Calculated properties

CdPt4 (R-3m, rhombohedral) by LDA → unit cell volume (hexagonal axes, Z = 3) 230.7 Å³
matlockite-type bismuth oxide bromide by PET-MAD-S 1.6+D3(BJ) (machine-learned potential) → unit cell volume (6 atoms) 124.6 Å³
BiSbSeTe2 (C2/m, monoclinic) by PBE+D3(BJ) → unit cell volume (Z = 4) 615.1 Å³
In2Li4MgSe4SiTe4 (P-42m, tetragonal) by r2SCAN+rVV10 → unit cell volume (Z = 1) 441.1 Å³